DFT results

compound	symmetry	case	theory	result
trigonal Ta5C3Sb	P-3m1	-	r²SCAN+rVV10	calculated electronic band gap 0.00 eV
fcc lanthanum	Fm-3m	-	PW91	N(E) within ~0.4 eV of E_F 1.618 states/eV per atom
hexagonal La3VAs5	P63/mcm	-	DFT (r2SCAN)	highest magnetic moment on any atom 1.62 Bohr magnetons; magnetization 0.08 T; absolute value of the spin polarization at E_F 51 %; energy advantage of parallel spin alignment over the best alternative arrangement 10 meV per magnetic atom
Au	Fm-3m	+2% biaxial strain in the (001) plane, other dimensions held	DFT (PBEsol)	(ρλ)_ab 8.577 10⁻¹⁶ Ω m²; (ρλ)_c 8.653 10⁻¹⁶ Ω m²; strain energy per atom 13.33 meV atom⁻¹; half-trace of the in-plane stress tensor (compression negative) 6.106 GPa
Rb2ScAgBr6	Fm-3m	+4.5% biaxial strain in the (111) plane	optB88-vdW	calculated electronic band gap 2.70 eV
LuNpSe4	P21/m	-	r²SCAN+rVV10	E_f -1.66 eV/atom
Pd3S4Cl2	P-1	-	rev-vdW-DF2	mass density 4.70 g/cm^3; energy relative to the most stable decomposition products 48 meV atom⁻¹
rhombohedral Ca3Sb2Te2S4	R-3m	-	hybrid DFT (HSE06)	calculated direct band gap 1.54 eV